Computed values

Sr<sub>2</sub>CuGaO<sub>3</sub>S (P4/nmm, #129), point defect La<sub>Sr</sub>, direct coordinates 0.25 0.25 0.18, Wyckoff symbol 2c
functional: r2SCAN with HSE06 band edges
ε(0/+1) − E<sub>v</sub>: 2.04 eV
E<sub>c</sub> − ε(0/+1): 0.02 eV

wurtzite AlN, Li<sub>Al</sub>-Y<sub>Al</sub>
functional: r2SCAN
remark: the host may rearrange around Li_Al–Y_Al(+1)
ε(-1/+1) − E<sub>v</sub>: 0.41 eV

amorphous aluminum-silicon-oxygen (25 at.% Al, 12.5 at.% Si and 62.5 at.% O), point defect In<sub>Al</sub>, ⟨…⟩ over sites
functional: HSE06
remark: this method failed its lab check; a learned potential made the glass; HSE06 spreads holes too much in silica
ε(-1/0) − E<sub>v</sub>: 4.64 eV
E<sub>c</sub> − ε(-1/0): 1.10 eV
ε(-2/-1) − E<sub>v</sub>: 4.13 eV
E<sub>c</sub> − ε(-2/-1): 1.61 eV
ε(-2/0) − E<sub>v</sub>: 4.39 eV
E<sub>c</sub> − ε(-2/0): 1.35 eV

lithium oxide (Li<sub>2</sub>O<sub>2</sub>) (P-62m, #189), point defect V<sub>Li</sub>, 3g site at (0.64, 0, 0.5)
functional: HSE06
remark: further charges may be stable
ε(-1/0) − E<sub>v</sub>: 0.83 eV
E<sub>c</sub> − ε(-1/0): 3.40 eV

Mg<sub>2</sub>(SeO<sub>3</sub>)F<sub>2</sub> (Pnma, #62), point defect O<sub>F</sub>
functional: HSE06
ε(0/+1) − E<sub>v</sub>: 1.88 eV
E<sub>c</sub> − ε(0/+1): 4.93 eV
ε(-1/0) − E<sub>v</sub>: 2.63 eV
E<sub>c</sub> − ε(-1/0): 4.17 eV

BaSbO2Cl (Cmcm), Te on Sb's site
functional: r2SCAN with HSE06 band edges
remark: further charges may be stable
ε(-3/-1) − E<sub>v</sub>: 3.24 eV
E<sub>c</sub> − ε(-3/-1): 0.74 eV

scandium indium oxide (Sc<sub>4</sub>In<sub>2</sub>O<sub>9</sub>) (P-3c1, #165), point defect N<sub>O</sub>, Wyckoff position 6f (0.31, 0, 0.25)
functional: HSE06
remark: further charges may be stable
ε(+2/+3) − E<sub>v</sub>: 1.33 eV
E<sub>c</sub> − ε(+2/+3): 4.10 eV
ε(0/+2) − E<sub>v</sub>: 1.62 eV
E<sub>c</sub> − ε(0/+2): 3.80 eV
ε(-1/0) − E<sub>v</sub>: 2.23 eV
E<sub>c</sub> − ε(-1/0): 3.20 eV

α-ZnP2 (P43212), C on P's site, site 8b at 0.01 0.02 0.37
functional: r2SCAN with HSE06 band edges
ε(-1/0) − E<sub>v</sub>: 0.54 eV
E<sub>c</sub> − ε(-1/0): 1.61 eV

B-Ta2O5 (C2/c), Fe on Ta's site
functional: HSE06
remark: further charges may be stable
ε(-1/+1) − E<sub>v</sub>: 0.88 eV
ε(-2/-1) − E<sub>v</sub>: 0.90 eV
E<sub>c</sub> − ε(-2/-1): 3.80 eV
ε(-3/-2) − E<sub>v</sub>: 3.67 eV
E<sub>c</sub> − ε(-3/-2): 1.03 eV

magnesium sulfide (MgS) (R3m, #160), point defect P<sub>S</sub>, position 3a, x/a = 0, y/b = 0, z/c = 0.31
functional: HSE06
ε(-1/0) − E<sub>v</sub>: 1.98 eV
E<sub>c</sub> − ε(-1/0): 2.55 eV